Simulation summary

FeVLiSi (F-43m, cubic) | r2SCAN shifted to the HSE06 gap | absorption coefficient at 589 nm from direct transitions 100 per μm | ideal solar cell efficiency for a 0.5 μm thick absorber with direct absorption only 16.3 %
RuKCs2Cl6 (Fm-3m, cubic) | r2SCAN+rVV10 shifted to the HSE06 gap | absorption coefficient at 589 nm from direct transitions 0.00 per μm | ideal solar cell efficiency for a 0.5 μm thick absorber with direct absorption only 5.7 %